Crystal & System & Theory & Thermoelectric power at room temperature and a carrier density of 1e+18 cm⁻³ [uV/K] & Thermoelectric power at room temperature and a carrier density of 1e+19 cm⁻³ [uV/K] & Thermoelectric power at room temperature and a carrier density of 1e+20 cm⁻³ [uV/K] \\
\hline
rock salt rubidium bromide & conduction electrons & HSE06 + spin-orbit coupling & -367 & -180 & -53 \\